Cs2MnVBr6 (Fm-3m) by r2SCAN+U+rVV10 -> number of 5p electrons per cesium atom in filled states 6.0, occupied Cs 5p band center relative to the valence band maximum -7.52 eV, number of 3d electrons per manganese atom in filled states 5.2, occupied Mn 3d band center relative to the valence band maximum -4.26 eV, number of 3d electrons per vanadium atom in filled states 3.6, occupied V 3d band center relative to the valence band maximum -0.86 eV
Ti3O (P312), temp. 600 K by r²SCAN -> median mean free path of heat-carrying phonons 23 nm, median heat-carrier speed 4.0 km/s, median lifetime of heat-carrying phonons 5.3 ps
Cu2STe (I-42d) by r²SCAN -> cell volume per atom 20.7 Å³ per atom
Y4In2Se7 (P2_1/m) by G0W0@r2SCAN (with r2SCAN's spin-orbit coupling added) -> theoretical smallest direct gap from G0W0 with spin-orbit coupling 1.69 eV, lowest direct bandgap relative to the fundamental bandgap (one-shot GW with spin-orbit interaction) 0.10 eV
Ca3Be2TiSi2As6O20 (P-3c1) by r²SCAN -> E_hull 0.0 meV per atom, energy of cohesion 5.43 eV per atom, ρ 3.66 g/cm^3
3C-SiC (F-43m), substitutional Al impurity at the C site, at the allowed chemical potentials that minimize its formation energy by r2SCAN with HSE06 band edges (remark: further charges may be stable) -> defect formation energy E^f for a mid-gap Fermi level 6.89 eV
Ca3FeO5 (P6_3/mmc), (10-10) face by r²SCAN -> valence band maximum below the vacuum level 5.24 eV
HoCo6Ge6 (P6/mmm) by r²SCAN -> average net Bader charge per Ho atom 1.54 e, average net Bader charge per Co atom -0.14 e, average net Bader charge per Ge atom -0.11 e
TiCr2Ni9 (P4/mmm) by r2SCAN + spin-orbit coupling -> orbital magnetic moment of titanium with spins along c -0.003 μ_B, orbital magnetic moment of titanium with spins along the a axis -0.004 μ_B
TiNbAl2 (P4/mmm) by r²SCAN -> L* value 76, redness (a*) 1, yellowness (b*) 1, colour coordinate C* (CIELAB) 1
SnI2O6F2 (P2_1) by r2SCAN+rVV10 -> mean onsite force constant of the tin atoms 452 N/m, mean onsite force constant of the iodine atoms 584 N/m, mean onsite force constant of the oxygen atoms 234 N/m, mean onsite force constant of the fluorine atoms 117 N/m
Pd2PtF9 (P321) by optB86b-vdW -> density of states N(E) averaged over approximately E_F ± 0.4 eV 0.689 states/eV per atom